{"formula": "FeO6RuTi2", "sg": "#146", "xc": "r2SCAN meta-GGA", "remark": "another spin order may be lower", "magnetic moment [μB/formula unit]": 4.0}